DFT results

Formula & Symmetry & System & Functional & Remark & Result \\
\hline
NpIn$_2$CsI$_6$ & R3, No. 146 & - & r2SCAN+rVV10 shifted to the HSE06 gap & - & optical absorption edge at 1 μm⁻¹ (direct transitions only) 3.14 eV; calculated E$_{onset}$ − E$_g$ 0.47 eV; optical absorption edge at 10 μm⁻¹ (direct transitions only) 3.97 eV; α at 589 nm (direct transitions only) 0.00 per μm; maximum theoretical PV efficiency for a 0.5-micrometer-thick absorber (direct absorption only) 2.6 % \\
Ni$_2$YbGe$_2$ & I4/mmm, No. 139 & - & DFT (r2SCAN) & - & ΔH$_f$ -0.63 eV atom⁻¹ \\
Co$_2$Zr$_2$Ge$_2$C & C2/m, No. 12 & - & DFT (r2SCAN) & - & volume per atom 14.3 Å^3/atom \\
antiperovskite AlSc$_3$C(110) surface & Pm-3m, No. 221 & - & DFT-PBEsol & - & surface energy σ 1.89 J/m2 \\
SnIn$_2$Cu$_2$Sb & R3m, No. 160 & - & MS-B86bl & - & calculated band-gap energy 0.00 eV \\
ordered Cd$_{0.75}$Zn$_{0.25}$Te & Amm2, No. 38 & uniaxially strained by +3% along [100] & hybrid DFT (HSE06) & - & calculated minimum direct band gap 1.483 eV; energy relative to the unstrained structure 4.070 meV atom⁻¹; axial stress under uniaxial loading (tensile positive) 1.284 GPa \\
TiNaF$_4$ & Pbcn, No. 60 & - & r2SCAN+U & - & convex hull distance ΔE$_{hull}$ 0.0 meV atom⁻¹; theoretical density 3.08 g/cm³ \\
Mn$_3$Nb$_2$Sc & P4/mmm, No. 123 & under an applied pressure of 2 GPa & r2SCAN-L & doubtful: the cells may be in different spin or electronic states, so their differences needn't come from the stated change & total magnetic moment per atom 0.25 μB per atom \\
GaZn$_2$NiLa & Imm2, No. 44 & - & DFT (r2SCAN) & - & electron occupation of the 3d subshell per zinc atom 9.9; Zn 3d-band center vs. E$_F$ (occupied states) -7.33 eV; electron occupation of the 4s subshell per gallium atom 1.4; Ga 4s-band center vs. E$_F$ (occupied states) -6.38 eV; electron occupation of the 4p subshell per gallium atom 2.8; Ga 4p-band center vs. E$_F$ (occupied states) -2.59 eV \\
Ga$_4$AuCu & P4/mmm, No. 123 & - & DFT (r2SCAN) & - & Fermi-level density of states g(E$_F$) in the presence of SOC 0.28 per eV per atom \\
SbO$_5$S & P-1, No. 2 & - & DFT (r2SCAN) & - & convex hull distance ΔE$_{hull}$ 64 meV atom⁻¹; cohesive energy 4.11 eV atom⁻¹; theoretical density 4.01 g/cm³; ΔE$_f$ with SOC -1.287 eV atom⁻¹ \\
Zn$_2$GeSiN$_4$ & I-4, No. 82 & Li replacing Zn, on the 2c site with fractional coordinates (0, 0.5, 0.25) & r2SCAN with HSE06 band edges & further charges may be stable & E(−1/0) - E$_{VBM}$ 0.73 eV; E$_{CBM}$ - E(−1/0) 3.27 eV \\
La6Ag2Al & Immm & - & DFT (r2SCAN) & - & volume per atom 31.6 Å^3/atom \\
AgC5O3NH4S & C2 & electrons & r2SCAN+SOC & - & largest ratio of power factor to scattering time at 300 K 11 ×10¹⁰ W/(m K² s); largest ratio of power factor to scattering time at 600 K 17 ×10¹⁰ W/(m K² s); largest ratio of power factor to scattering time at 900 K 18 ×10¹⁰ W/(m K² s) \\
Ag$_5$SeF$_2$ & Cm, No. 8 & - & DFT (r2SCAN) & - & ΔH$_f$ -0.60 eV atom⁻¹ \\
ZnCdMg$_2$Se$_4$ & I-42m, No. 121 & Li replacing Zn & r2SCAN+rVV10 with HSE06 band edges & - & number of unpaired electrons (q = +1) 0.00; number of unpaired electrons (q = 0) 1; number of unpaired electrons (q = -1) 0.00 \\